Compound & Symmetry & Functional & Cell volume V (Z = 4) [Å³] \\
\hline
orthorhombic HfTi2N4 & Cmcm & r²SCAN & 287.8 \\